| Crystal | Symmetry | Case | Method | Result |
|---|---|---|---|---|
| S | P3121, no. 152 | - | HSE | calculated direct gap E_g^dir 3.33 eV |
| FeRu2O6 | P42/mnm, no. 136 | - | r²SCAN+U | EFG V_zz (Fe) -2.39 ×10²¹ V/m²; EFG asymmetry parameter η at the Fe site 0.31; EFG V_zz (Ru) 5.41 ×10²¹ V/m²; EFG asymmetry parameter η at the Ru site 0.86; magnitude of the Ru quadrupole coupling constant 60.2 MHz; highest NQR transition frequency for Ru 16.3 MHz |
| MgCd2Zn5Te8 | P3m1, no. 156 | - | r²SCAN | frequency of the lowest Γ-point optical mode (negative values denote imaginary frequencies) 16.57 1/cm; κ_l,avg (300 K) 5.033 W m-1 K-1; phonon thermal conductivity κ_ph in the plane normal to c at 300 K 5.760 W m-1 K-1; lattice thermal conductivity parallel to c (300 K) 3.578 W m-1 K-1; mean phonon thermal conductivity κ_ph at 300 K, excluding phonon-isotope scattering 5.184 W m-1 K-1 |
| Fe6CoPt | Pmmm, no. 47 | Au_Pt center, 1 in 4 | GGA-PBEsol | lattice constant a 2.907 angstrom; b 4.060 angstrom; length of lattice vector c 8.047 angstrom; average bond length at the dopant site (14 nearest neighbors) 2.694 angstrom; volume change per atom 0.414 % |